Calculated properties

rhombohedral Ni$_{16}$AlSn$_{15}$O$_{48}$ (R3, rhombohedral)
functional: r2SCAN+U
unit cell volume (hexagonal axes): 2645 Å³
number of formula units Z: 3
volume per atom: 11.02 Å³

Pt2NiSn (I4/mmm)
functional: r2SCAN
unit cell volume (8 atoms): 121.3 Å³

Zn2TiGeO6 (R3)
functional: r2SCAN
unit cell volume (hexagonal axes): 302.4 Å³
number of formula units Z: 3

Bi2CdO6 (P321)
functional: r2SCAN
unit cell volume (27 atoms): 375.3 Å³
volume per atom: 13.90 Å³

monoclinic InAl$_2$AsSb$_2$ (Cm, monoclinic)
functional: PBEsol
unit cell volume: 344.8 Å³
number of atoms in the cell: 12
volume per atom: 28.73 Å³

monoclinic La$_2$AtBr$_5$ (Pm, monoclinic)
functional: r2SCAN+rVV10
unit cell volume (Z = 1): 261.8 Å³
volume per atom: 32.72 Å³

rhombohedral Mn$_2$TaMoO$_6$ (R3, rhombohedral)
functional: r2SCAN+U
unit cell volume (hexagonal axes, 30 atoms): 350.7 Å³

orthorhombic GaAl$_4$N$_5$ (Imm2, orthorhombic)
functional: r2SCAN+D3(BJ)-ATM
unit cell volume: 210.8 Å³
number of atoms in the cell: 20

tetragonal LaCr$_2$Si$_2$C (P4/mmm, tetragonal)
functional: PBEsol
unit cell volume: 84.78 Å³
number of formula units Z: 1

monoclinic W$_3$MoS$_3$Se$_5$ (Cm, monoclinic)
functional: PBE+D3(BJ)
unit cell volume: 453.8 Å³
number of atoms in the cell: 24

rhombohedral Ca$_2$Zn$_2$HfN$_4$ (R$\bar{3}$m, rhombohedral)
functional: r2SCAN
unit cell volume (hexagonal axes, Z = 3): 339.1 Å³

W7Ti (P-4m2)
functional: EAM (force field)
unit cell volume: 134.6 Å³
number of atoms in the cell: 8
volume per atom: 16.83 Å³

cubic CaB$_6$ (Pm$\bar{3}$m, cubic)
functional: PBEsol
unit cell volume (Z = 1): 70.42 Å³

monoclinic K$_2$NaNi$_3$O$_6$ (C2/m, monoclinic)
functional: r2SCAN+U
unit cell volume: 266.6 Å³
number of atoms in the cell: 24
volume per atom: 11.11 Å³

CaC2-type LuC$_2$
functional: r2SCANh
unit cell volume: 76.44 Å³
number of formula units Z: 2

monoclinic HgSb$_2$S$_4$ (C2/m, monoclinic)
functional: r2SCAN
unit cell volume (Z = 2): 370.2 Å³

monoclinic Mg$_2$CdO$_3$ (P2/m, monoclinic)
functional: SevenNet-l3i5+D3(BJ) (machine-learned potential)
unit cell volume: 130.1 Å³
number of formula units Z: 2

MgZn2SeTe2 (P3m1)
functional: r2SCAN
unit cell volume: 168.2 Å³
number of atoms in the cell: 6
volume per atom: 28.04 Å³

tetragonal RbNaMn$_2$P$_2$ (P4mm, tetragonal)
functional: r2SCAN+rVV10
unit cell volume (6 atoms): 135.1 Å³

rhombohedral Li$_2$SbNbO$_6$ (R3, rhombohedral)
functional: PET-MAD-S 1.6 (machine-learned potential)
unit cell volume (hexagonal axes, 30 atoms): 311.9 Å³
volume per atom: 10.40 Å³

hexagonal Zr$_{36}$Au$_{17}$C$_{18}$P (P$\bar{6}$m2, hexagonal)
functional: r2SCAN
unit cell volume: 1220 Å³
number of formula units Z: 1

C15 YIr$_2$ (Fd$\bar{3}$m, cubic)
functional: LDA
unit cell volume (24 atoms): 410.6 Å³

Pt2TeSSe2 (C2/m)
functional: HSE06+D3(BJ)
remark: doubtful: it relaxed to a cell whose proportions differ from the given one's by over 8%
unit cell volume: 485.2 Å³
number of formula units Z: 4

orthorhombic BaCuO$_2$ (Cmcm, orthorhombic)
functional: r2SCAN
unit cell volume (Z = 4): 263.5 Å³